Computed values

[r²SCAN] europium osmium iridium silicide EuOsIrSi₂ (I4̄m2): mean atoms-in-molecules (AIM) basin volume for Eu = 17.4 Å^3, mean atoms-in-molecules (AIM) basin volume for Os = 21.7 Å^3, mean atoms-in-molecules (AIM) basin volume for Ir = 22.0 Å^3, mean atoms-in-molecules (AIM) basin volume for Si = 12.6 Å^3
[r²SCAN+U] strontium indium plutonium oxide Sr₂InPuO₆ (P2₁/c): mean atoms-in-molecules (AIM) basin volume for Sr = 16.7 Å^3, mean atoms-in-molecules (AIM) basin volume for In = 11.6 Å^3, mean atoms-in-molecules (AIM) basin volume for Pu = 14.4 Å^3, mean atoms-in-molecules (AIM) basin volume for O = 14.4 Å^3
[r²SCAN+rVV10] Ca4PI5 (C2/m): mean atoms-in-molecules (AIM) basin volume for Ca = 14.5 Å^3, mean atoms-in-molecules (AIM) basin volume for P = 40.8 Å^3, mean atoms-in-molecules (AIM) basin volume for I = 50.1 Å^3
[r²SCAN+rVV10] Ag₅Te₂Se₂ (C2/m): mean atoms-in-molecules (AIM) basin volume for Ag = 19.8 Å^3, mean atoms-in-molecules (AIM) basin volume for Te = 30.7 Å^3, mean atoms-in-molecules (AIM) basin volume for Se = 27.4 Å^3
[r²SCAN] La-Sc-Mg-Sn compound LaScMgSn₂ (I4̄m2): mean atoms-in-molecules (AIM) basin volume for La = 26.8 Å^3, mean atoms-in-molecules (AIM) basin volume for Sc = 14.3 Å^3, mean atoms-in-molecules (AIM) basin volume for Mg = 7.9 Å^3, mean atoms-in-molecules (AIM) basin volume for Sn = 43.4 Å^3
[r²SCAN+U] MgVP₂O₇ (P2₁/c): mean atoms-in-molecules (AIM) basin volume for Mg = 5.1 Å^3, mean atoms-in-molecules (AIM) basin volume for V = 10.8 Å^3, mean atoms-in-molecules (AIM) basin volume for P = 2.7 Å^3, mean atoms-in-molecules (AIM) basin volume for O = 14.6 Å^3
[r²SCAN] Y-Sc-Pd-Al compound Y₂ScPd₅Al₂ (P4/mbm): mean atoms-in-molecules (AIM) basin volume for Y = 15.4 Å^3, mean atoms-in-molecules (AIM) basin volume for Sc = 11.2 Å^3, mean atoms-in-molecules (AIM) basin volume for Pd = 24.9 Å^3, mean atoms-in-molecules (AIM) basin volume for Al = 8.0 Å^3
[r²SCAN] Pd-Cu-Au compound PdCuAu (Cmcm): mean atoms-in-molecules (AIM) basin volume for Pd = 15.7 Å^3, mean atoms-in-molecules (AIM) basin volume for Cu = 11.2 Å^3, mean atoms-in-molecules (AIM) basin volume for Au = 17.3 Å^3
[r²SCAN] Au-Al-Sn compound Au₅AlSn (C2/c): mean atoms-in-molecules (AIM) basin volume for Au = 22.3 Å^3, mean atoms-in-molecules (AIM) basin volume for Al = 7.0 Å^3, mean atoms-in-molecules (AIM) basin volume for Sn = 19.1 Å^3
[r²SCAN] WPd12Zn3 (P4/mmm): mean atoms-in-molecules (AIM) basin volume for W = 13.5 Å^3, mean atoms-in-molecules (AIM) basin volume for Pd = 15.5 Å^3, mean atoms-in-molecules (AIM) basin volume for Zn = 11.4 Å^3
[r²SCAN+rVV10] LiHgI3 (Cmc21): mean atoms-in-molecules (AIM) basin volume for Li = 4.2 Å^3, mean atoms-in-molecules (AIM) basin volume for Hg = 27.1 Å^3, mean atoms-in-molecules (AIM) basin volume for I = 47.3 Å^3
[r²SCAN] NbO₂ (niobium(IV) oxide) (P2₁/c): mean atoms-in-molecules (AIM) basin volume for O = 13.0 Å^3
[r²SCAN] Pt₆BBi₂ (C2/m): mean atoms-in-molecules (AIM) basin volume for Pt = 18.3 Å^3, mean atoms-in-molecules (AIM) basin volume for B = 6.3 Å^3, mean atoms-in-molecules (AIM) basin volume for Bi = 18.6 Å^3
[r²SCAN] LaRh₆Ge₃As (P6̄m2): mean atoms-in-molecules (AIM) basin volume for La = 19.7 Å^3, mean atoms-in-molecules (AIM) basin volume for Rh = 16.5 Å^3, mean atoms-in-molecules (AIM) basin volume for Ge = 14.0 Å^3, mean atoms-in-molecules (AIM) basin volume for As = 13.0 Å^3
[r²SCAN+rVV10] RbK3Au2Sb2 (Pm): mean atoms-in-molecules (AIM) basin volume for Rb = 29.8 Å^3, mean atoms-in-molecules (AIM) basin volume for K = 23.9 Å^3, mean atoms-in-molecules (AIM) basin volume for Au = 36.4 Å^3, mean atoms-in-molecules (AIM) basin volume for Sb = 48.0 Å^3
[r²SCAN+U] NaAgFeF6 (P42nm): mean atoms-in-molecules (AIM) basin volume for Na = 8.0 Å^3, mean atoms-in-molecules (AIM) basin volume for Ag = 15.6 Å^3, mean atoms-in-molecules (AIM) basin volume for Fe = 7.2 Å^3, mean atoms-in-molecules (AIM) basin volume for F = 14.8 Å^3
[r²SCAN] BaIrP (P213): mean atoms-in-molecules (AIM) basin volume for Ba = 24.9 Å^3, mean atoms-in-molecules (AIM) basin volume for Ir = 24.4 Å^3, mean atoms-in-molecules (AIM) basin volume for P = 19.4 Å^3
[r²SCAN] La2PtCu (P21/m): mean atoms-in-molecules (AIM) basin volume for La = 23.8 Å^3, mean atoms-in-molecules (AIM) basin volume for Pt = 30.5 Å^3, mean atoms-in-molecules (AIM) basin volume for Cu = 22.8 Å^3
[r²SCAN] Sr-Ir-Al compound SrIrAl₄ (Cmcm): mean atoms-in-molecules (AIM) basin volume for Sr = 17.9 Å^3, mean atoms-in-molecules (AIM) basin volume for Ir = 38.1 Å^3, mean atoms-in-molecules (AIM) basin volume for Al = 15.7 Å^3
[r²SCAN] Sc-Cu-Ga compound Sc₃Cu₂Ga (P3̄m1): mean atoms-in-molecules (AIM) basin volume for Sc = 11.7 Å^3, mean atoms-in-molecules (AIM) basin volume for Cu = 22.3 Å^3, mean atoms-in-molecules (AIM) basin volume for Ga = 25.7 Å^3
[r²SCAN+rVV10] francium americium telluride FrAmTe₄ (P4/nbm): mean atoms-in-molecules (AIM) basin volume for Fr = 45.8 Å^3, mean atoms-in-molecules (AIM) basin volume for Am = 22.7 Å^3, mean atoms-in-molecules (AIM) basin volume for Te = 39.8 Å^3
[r²SCAN] Ta-V-Pt compound Ta₂VPt₃ (Pmma): mean atoms-in-molecules (AIM) basin volume for Ta = 13.2 Å^3, mean atoms-in-molecules (AIM) basin volume for V = 10.3 Å^3, mean atoms-in-molecules (AIM) basin volume for Pt = 19.0 Å^3
[r²SCAN+rVV10] cobalt vanadium sulfide CoV₂S₆ (C2/m): mean atoms-in-molecules (AIM) basin volume for Co = 11.4 Å^3, mean atoms-in-molecules (AIM) basin volume for V = 8.4 Å^3, mean atoms-in-molecules (AIM) basin volume for S = 21.0 Å^3
[r²SCAN] Ti3Au2In3 (P-62m): mean atoms-in-molecules (AIM) basin volume for Ti = 11.8 Å^3, mean atoms-in-molecules (AIM) basin volume for Au = 24.0 Å^3, mean atoms-in-molecules (AIM) basin volume for In = 22.8 Å^3